wurtzite ZnSe; PBE0@PBE; calculated energy gap: 3.18 eV; vs expt.: band gap 2.83 eV (wurtzite, 300 K, direct)
CaReN3 [R3c]; r²SCAN; calculated minimum direct energy gap: 1.69 eV